We ran HSE06 on ordered Na$_{0.5}$Li$_{0.5}$CeBr$_4$ (P2/m, #10) and found that its calculated E$_g$^dir is 4.47 eV.

We ran r2SCAN on the (11$\bar{1}$) Bi$_7$CoAl$_8$B$_{16}$O$_{48}$ surface (C2, #5) (remark: may be polar) and found that its surface energy σ is 0.95 J m⁻².

We ran r2SCAN on Bi$_2$Au$_3$Cs$_3$ (Cmcm, #63) and found that its formation energy from the elements is -0.48 eV/atom.

We ran r²SCAN+rVV10 on Ni$_3$CoScAs$_4$ (Pmm2, #25) and found that its average volume per atom is 14.9 Å³/atom.

When MgHfZr6 (P4/mmm) is calculated with r2SCAN (remark: metallic, and in good metals electrons carry most of the heat), the Pugh ratio (K/G) is 2.20, the longitudinal elastic wave velocity (v$_l$) is 4.51 km s⁻¹, the transverse acoustic velocity is 2.40 km s⁻¹, the mean sound speed is 2.68 km s⁻¹, the characteristic Debye temperature Θ is 281 K and the lower limit of lattice thermal conductivity is 0.64 W/m-K.

When ZnIrMnV (F$\bar{4}$3m, #216) is calculated with r2SCAN, the d ln μ/d ln V of the magnetic moment μ is 1.42.

When Th$_3$Si$_2$ (P4/mbm, #127) is calculated with r2SCAN, the real part of the dielectric constant at a wavelength of 633 nm is -8.6 and the ε$_2$ at 633 nm is 26.

When the (0001) hexagonal LaH$_3$O$_3$ surface (thickness t = 7.6 Å) is calculated with HISS, the calculated band gap is 6.37 eV.